First-principles data

LuNaRb2F6 in No. 225 / HSE / computed minimum direct band gap: 8.76 eV
double perovskite CrMnLa2O6 / r²SCAN+U / computed minimum direct band gap: 1.07 eV
AlAgSi2P4 in No. 121 / HSEsol / computed minimum direct band gap: 1.36 eV / ρ: 3.41 g/cm^3
Na2Si2O5 in No. 37 / r²SCAN / computed minimum direct band gap: 5.16 eV